Simulation summary

We ran r²SCAN shifted to the HSE06 gap on SrEuGe2N4 in I-4, #82 and found that its computed onset above band gap is 0.49 eV, its onset of direct absorption at 10 per μm is 3.16 eV, its direct absorption at 589 nm is 0.00 per μm and its efficiency of an ideal solar cell 0.5 μm thick by direct absorption is 4.9 %.

When MgCoTeO6 in P-31c, #163 is calculated with r²SCAN+U shifted to the HSE06 gap, the computed onset above band gap is 0.01 eV, the onset of direct absorption at 10 per μm is 2.82 eV, the direct absorption at 589 nm is 0.00 per μm and the efficiency of an ideal solar cell 0.5 μm thick by direct absorption is 9.1 %.

We ran r²SCAN+U shifted to the HSE06 gap on MnCrNbO6 in P42nm, #102 and found that its computed onset above band gap is 0.16 eV, its onset of direct absorption at 10 per μm is 3.24 eV, its direct absorption at 589 nm is 0.00 per μm and its efficiency of an ideal solar cell 0.5 μm thick by direct absorption is 9.5 %.

We ran r²SCAN+U shifted to the HSE06 gap on Fe3Pa(BO3)4 in P1, #1 and found that its computed onset above band gap is 0.08 eV, its onset of direct absorption at 10 per μm is 2.07 eV and its efficiency of an ideal solar cell 0.5 μm thick by direct absorption is 27.3 %.

When AgCdInSe3 in Cm is calculated with r²SCAN+rVV10 shifted to the HSE06 gap, the computed onset above band gap is 0.03 eV, the onset of direct absorption at 10 per μm is 2.54 eV, the direct absorption at 589 nm is 8.2 per μm and the efficiency of an ideal solar cell 0.5 μm thick by direct absorption is 22.7 %.

When C20H26Cl6N6O4Pu in P-1, #2 is calculated with r²SCAN+rVV10 shifted to the HSE06 gap, the computed onset above band gap is 1.15 eV, the onset of direct absorption at 10 per μm is 4.56 eV, the direct absorption at 589 nm is 0.00 per μm and the efficiency of an ideal solar cell 0.5 μm thick by direct absorption is 0.2 %.

When Na2SrCeBr8 in P2/m, #10 is calculated with r²SCAN+rVV10 shifted to the HSE06 gap, the computed onset above band gap is 0.17 eV, the onset of direct absorption at 10 per μm is 2.69 eV, the direct absorption at 589 nm is 8.1 per μm and the efficiency of an ideal solar cell 0.5 μm thick by direct absorption is 21.9 %.

We ran r²SCAN shifted to the HSE06 gap on Cs3Ba(PO4)2 in C2/m, #12 and found that its computed onset above band gap is 0.04 eV, its onset of direct absorption at 10 per μm is 0.52 eV and its direct absorption at 589 nm is 4.2 per μm.

We ran r²SCAN+rVV10 shifted to the HSE06 gap on CdIn2Cl4 in Pbam, #55 and found that its computed onset above band gap is 0.34 eV, its onset of direct absorption at 10 per μm is 3.80 eV, its direct absorption at 589 nm is 0.00 per μm and its efficiency of an ideal solar cell 0.5 μm thick by direct absorption is 10.3 %.

When Ba3MnRu2O9 in P-3m1 is calculated with r²SCAN+U shifted to the HSE06 gap, the computed onset above band gap is 0.13 eV, the onset of direct absorption at 10 per μm is 2.44 eV, the direct absorption at 589 nm is 2.4 per μm and the efficiency of an ideal solar cell 0.5 μm thick by direct absorption is 20.2 %.

When Ag5(AsO4)Se in P4/nmm, #129 is calculated with r²SCAN shifted to the HSE06 gap, the computed onset above band gap is 0.38 eV, the onset of direct absorption at 10 per μm is 2.85 eV, the direct absorption at 589 nm is 4.1 per μm and the efficiency of an ideal solar cell 0.5 μm thick by direct absorption is 21.3 %.

We ran r²SCAN shifted to the HSE06 gap on CsRu(AsO4)2 in P-3, #147 and found that its computed onset above band gap is 0.20 eV, its onset of direct absorption at 10 per μm is 2.94 eV, its direct absorption at 589 nm is 0.00 per μm and its efficiency of an ideal solar cell 0.5 μm thick by direct absorption is 12.9 %.